Computed values

| Crystal | Space group | Functional | Result |
|---|---|---|---|
| CaCoAgGe | P4/nmm | r2SCAN meta-GGA | volume-normalized absorption cross section of a small nanosphere in water (400–700 nm) 23 μm²/μm³; volume-normalized absorption cross section of a small nanosphere in water (700–1350 nm) 7.8 μm²/μm³ |
| Mg₅In₄Bi | P4/mmm | r2SCAN meta-GGA | bare Drude plasma energy 8.40 eV; smallest principal value of unscreened ħω_p 7.08 eV; position of the lowest plasmon resonance 11.70 eV; localised surface plasmon Q factor (−ε1/ε2) for 633 nm light 1.3; total solar absorptance of an opaque surface 14 %; luminous transmittance of a 10 nm thick film 20 % |